When Ga₃PAsSb (Imm2, no. 44) is calculated with PET-OMat-S (machine-learned potential), the unit cell volume (12 atoms) is 297.2 Å³. When Bi₂Ga₂Te₅ (P-3m1, no. 164) is calculated with rev-vdW-DF2, the unit cell volume (Z = 1) is 299.6 Å³ and the volume per atom is 33.29 Å³. We ran r2SCAN+U on Fr2NaPuI6 (Fm-3m) and found that its unit cell volume (40 atoms) is 1920 Å³. When columbite titanium(IV) oxide is calculated with Buckingham (force field), the unit cell volume (Z = 4) is 120.1 Å³ and the volume per atom is 10.01 Å³. When orthorhombic magnesium silicon nitride is calculated with r2SCAN+rVV10, the unit cell volume is 169.0 Å³ and the number of atoms in the cell is 16. When Sc₂InBN₄ (Pm, no. 6) is calculated with PBE0, the unit cell volume (Z = 1) is 98.21 Å³. When InAl₃PAs₃ (Pmm2, no. 25) is calculated with optB88-vdW, the unit cell volume is 193.6 Å³ and the number of formula units Z is 1. When Cu₃SiO₄ (I-42m, no. 121) is calculated with r2SCAN+U, the unit cell volume (16 atoms) is 177.1 Å³. We ran hybrid DFT (HSE06) on Ta2VO6 (P42/mnm) and found that its unit cell volume is 208.3 Å³ and its number of atoms in the cell is 18. We ran DFT-PBEsol on BaSnS₂ (P2₁/m, no. 11) and found that its unit cell volume is 226.0 Å³ and its number of atoms in the cell is 8. When La₄SiGeBr₄ (P2/m, no. 10) is calculated with MACE-MPA-0+D3(BJ) (machine-learned potential), the unit cell volume is 338.2 Å³, the number of formula units Z is 1 and the volume per atom is 33.82 Å³. We ran DFT (r2SCAN) on gallium orthoniobate (GaNbO₄) (Pnc2, no. 30) and found that its unit cell volume is 128.1 Å³ and its number of formula units Z is 2. When Ta₃NbMo₂C₂N₄ (Pm, no. 6) is calculated with DFT (r2SCAN), the unit cell volume is 136.3 Å³ and the number of formula units Z is 1. We ran DFT (LDA) on D019 Ti₃Sn and found that its unit cell volume is 135.7 Å³ and its number of atoms in the cell is 8. When CaSn₃Se₄ (Cmmm, no. 65) is calculated with hybrid DFT (HSE06), the unit cell volume is 436.5 Å³ and the number of formula units Z is 2. When ErCuW2O8 (P2/c) is calculated with DFT (r2SCAN), the unit cell volume (Z = 2) is 288.5 Å³ and the volume per atom is 12.02 Å³. We ran PET-OMat-S (machine-learned potential) on ScZrCo2 (Cmmm) and found that its unit cell volume (8 atoms) is 127.1 Å³. When Nb₂AuC (P6₃/mmc, no. 194) is calculated with DFT-PBEsol, the unit cell volume (8 atoms) is 117.0 Å³. We ran DFT (LDA) on Fe3Pt2Pd5 (P4/mmm) (remark: doubtful) and found that its unit cell volume (10 atoms) is 134.7 Å³. When Li₃BaSr₂P₃ (R32, no. 155) is calculated with GAM, the unit cell volume (hexagonal axes, Z = 3) is 649.9 Å³. We ran LAK on Ru₃HgC (Pm-3m, no. 221) (remark: doubtful) and found that its unit cell volume (5 atoms) is 72.36 Å³. When CaWO4 (I41/a) is calculated with hybrid DFT (HSE06), the unit cell volume is 317.3 Å³ and the number of atoms in the cell is 24. We ran vdW-DF-cx on molybdenum boron carbide (Mo₂BC) (Cmcm, no. 63) and found that its unit cell volume (Z = 4) is 164.3 Å³. When ScBiSb₂Se₂Te₄ (Pm, no. 6) is calculated with rVV10, the unit cell volume is 319.1 Å³ and the number of atoms in the cell is 10. When Ba₃GeS₅ (Pnma, no. 62) is calculated with optB86b-vdW, the unit cell volume (36 atoms) is 979.6 Å³ and the volume per atom is 27.21 Å³. We ran DFT (r2SCAN) on UPO (P4/nmm, no. 129) and found that its unit cell volume is 91.79 Å³, its number of atoms in the cell is 6 and its volume per atom is 15.30 Å³. When CdZnSe₂ (P3m1, no. 156) is calculated with PBE+D3(BJ), the unit cell volume is 103.9 Å³ and the number of formula units Z is 1. When YTiGe (P4/nmm, no. 129) is calculated with r2SCAN+rVV10, the unit cell volume is 125.3 Å³ and the number of atoms in the cell is 6. When Co₃Ni (Pmmn, no. 59) is calculated with DFT (r2SCAN), the unit cell volume is 84.72 Å³ and the number of formula units Z is 2. We ran DFT (r2SCAN) on bismuth sesquioxide (Bi₂O₃) (C2/c, no. 15) and found that its unit cell volume (40 atoms) is 676.8 Å³ and its volume per atom is 16.92 Å³. When Na₃YSc₂Te₆ (C2/m, no. 12) is calculated with r2SCAN+rVV10, the unit cell volume is 704.4 Å³ and the number of atoms in the cell is 24. We ran DFT (r2SCAN) on Re₂BeSi₃ (C2, no. 5) and found that its unit cell volume is 147.1 Å³ and its number of formula units Z is 2.